Simulation summary

DFT-r2SCAN run on NbVGa (Imma) finished: worst-axis resistivity scaling figure of merit ρ0 × λ = 19.7 ×10⁻¹⁶ Ω m²
DFT-r2SCAN run on GdAuIn (P6̄2m) finished: worst-axis resistivity scaling figure of merit ρ0 × λ = 61.6 ×10⁻¹⁶ Ω m²
DFT-r2SCAN run on ThCr₂B₆ (Immm) finished: worst-axis resistivity scaling figure of merit ρ0 × λ = 22.5 ×10⁻¹⁶ Ω m²
DFT-r2SCAN run on NiCu3Ga2 (C2/m) finished: worst-axis resistivity scaling figure of merit ρ0 × λ = 12.6 ×10⁻¹⁶ Ω m²
DFT-r2SCAN run on La₂NiPt₃Sn₄ (P4̄m2) finished: worst-axis resistivity scaling figure of merit ρ0 × λ = 32.3 ×10⁻¹⁶ Ω m²
DFT-r2SCAN run on ZrTi₂Ni₂Pd₂As₄ (Pm) finished: worst-axis resistivity scaling figure of merit ρ0 × λ = 232 ×10⁻¹⁶ Ω m²
DFT-r2SCAN run on Sc₂HfAg (P4/mmm) finished: worst-axis resistivity scaling figure of merit ρ0 × λ = 20.4 ×10⁻¹⁶ Ω m²
DFT-r2SCAN run on La₃MgNi₈ (R3m) finished: worst-axis resistivity scaling figure of merit ρ0 × λ = 55.0 ×10⁻¹⁶ Ω m²